Ni$_{4}$SrSb$_{12}$ in Im$\bar{3}$ by DFT (r2SCAN) → real part ε$_{1}$ of the complex permittivity for 633 nm light 0.13, imaginary part of the dielectric function at 633 nm 24
BiAs2PS6 in Pm by DFT (LDA) (remark: doubtful: it includes the strain energy of another functional's geometry) → ΔE$_{f}$ -0.24 eV atom⁻¹
Be$_{8}$Ru$_{3}$Ti in P3m1 by DFT (r2SCAN) → bare Drude plasma energy 3.20 eV, minimum unscreened plasma energy over polarizations 2.38 eV, first (lowest) plasmon energy 21.03 eV, total solar absorptance of an opaque surface 41 %, VLT (10 nm film) 14 %, width of the hyperbolic region 0.00 eV
CuMgAs in P4/nmm, V$_{Cu}$, at the chemical potential limit most favorable to the defect by r2SCAN with HSE06 band edges (remark: Its formation energy is below zero at every Fermi level, so either the crystal takes up this defect in bulk, or a competing phase that would limit it isn't listed) → E$_{form}$ (E$_{F}$ at midgap) -0.36 eV
SnInAgTe$_{4}$ in I$\bar{4}$ by r2SCAN and r2SCAN+rVV10 → low-frequency dielectric constant 13.3
BaGeF$_{6}$ in Fm$\bar{3}$m by DFT (r2SCAN) → distance between the nearest germanium and fluorine atoms 1.80 Å, distance between the nearest barium and fluorine atoms 2.59 Å
PtIrVTa in Pmmm by DFT (r2SCAN) → lightness (L*) 80, CIELAB a* -2, CIELAB b* 0.00, C* 2
cubic diamond (C), Mg$_{C}$-Mg$_{C}$ associate by hybrid DFT (HSE06) (remark: Mg_C–Mg_C(+2) is lower with its parts further apart; Mg_C–Mg_C(+2) may not be converged; a lower state of Mg_C–Mg_C(+2) may be missing) → pair binding energy for Mg$_{C}^{+1}$ + Mg$_{C}^{+1}$ -> (Mg$_{C}$-Mg$_{C}$)$^{+2}$ (isolated defects minus complex) 3.10 eV
CaCuGe2 in Cmcm by DFT (r2SCAN) → density 5.42 g/cm^3
Nb$_{3}$Ta$_{2}$ in I4/mmm by mBEEF → atomic volume 17.4 Å³/atom
Tl$_{2}$F$_{5}$ in C2/c by DFT (r2SCAN) → volume-normalised absorption cross-section of a small spherical particle in water over 400–700 nm 1.6 μm²/μm³, volume-normalised absorption cross-section of a small spherical particle in water over 700–1350 nm 45 μm²/μm³
Fm-3m NaF(100) on R-3m RbLaSe2(0001), fit 2 by r2SCAN+rVV10 → work of separation W$_{sep}$ 0.153 J m⁻², shortest film–substrate distance 2.80 Å, interfacial dipole shift 0.0730 eV
wurtzite-stannite SnZnCu$_{2}$S$_{4}$ by DFT (r2SCAN) → rms displacement of Cu along the a axis at 298 K 0.125 Å, root mean square displacement (RMSD) of Cu along the crystallographic b axis at 298 K 0.125 Å, rms displacement of Cu along c at 298 K 0.119 Å, rms displacement of Zn along the a axis at 298 K 0.107 Å, root mean square displacement (RMSD) of Zn along the crystallographic b axis at 298 K 0.108 Å, rms displacement of Zn along c at 298 K 0.106 Å
Y2SiO5 in P21/c, F on O's site, site 4e at 0.11 0.12 0.94 by r2SCAN with HSE06 band edges (remark: further charges may be stable) → 300 K emission peak width (FWHM) for capture of a VBM hole by the 0 charge state 0.70 eV
GaGe$_{4}$V$_{20}$S$_{40}$ in I$\bar{4}$ by DFT (r2SCAN) → elastic constant C$_{16}$ 5.1 GPa
PtSiAs in Pbca by DFT (r2SCAN) → V$_{zz}$ at the Si nucleus 5.45 ×10²¹ V/m², asymmetry parameter of the electric field gradient at Si 0.93, V$_{zz}$ at the As nucleus -7.54 ×10²¹ V/m², asymmetry parameter of the electric field gradient at As 0.86, As quadrupolar coupling constant C$_{Q}$ (absolute value) 56.7 MHz, highest ν$_{NQR}$(As) 31.6 MHz